DFT results

Pd2InAl (space group P21) was studied in LDA, where its conventional cell volume equals 247.8 Å³ and its number of atoms in the cell equals 16.

tetragonal MnAgIn<sub>2</sub>Se<sub>4</sub> (space group #121) was studied in MACE-MPA-0 (machine-learned potential), where its conventional cell volume equals 464.3 Å³ and its number of formula units Z equals 2.

MnPd2O4 (space group I41/amd) was studied in r²SCAN+U, where its conventional cell volume (Z = 4) equals 338.2 Å³ and its volume per atom equals 12.08 Å³.

Within optPBE-vdW, YInSTe (space group R3m) is found to have a conventional cell volume (hexagonal axes) of 373.4 Å³ and a number of formula units Z of 3.

hexagonal HfTi<sub>6</sub>Sn<sub>4</sub> (space group #194) was studied in r²SCAN, where its conventional cell volume equals 431.9 Å³, its number of atoms in the cell equals 22 and its volume per atom equals 19.63 Å³.

Within r²SCAN, InGaTe3Se2 (space group Cm) is found to have a conventional cell volume (Z = 2) of 471.7 Å³.

Within r²SCAN, monoclinic Mg<sub>2</sub>Pd<sub>4</sub>Cu<sub>3</sub> (space group #12) is found to have a conventional cell volume (Z = 2) of 253.6 Å³.

orthorhombic Ag<sub>3</sub>LiS<sub>2</sub> (space group #72) was studied in vdW-DF, where its conventional cell volume (24 atoms) equals 568.3 Å³.

Within r²SCAN, B1 PbS is found to have a conventional cell volume (Z = 4) of 213.2 Å³.

Within HISS, tetragonal SrMgAg (space group #129) is found to have a conventional cell volume of 178.0 Å³ and a number of atoms in the cell of 6.

Within PBEsol, hexagonal HfB<sub>2</sub> is found to have a conventional cell volume of 29.20 Å³ and a number of atoms in the cell of 3.

monoclinic Na<sub>3</sub>Co<sub>2</sub>AlO<sub>6</sub> (space group #12) was studied in r²SCAN+U, where its conventional cell volume equals 223.7 Å³ and its number of formula units Z equals 2.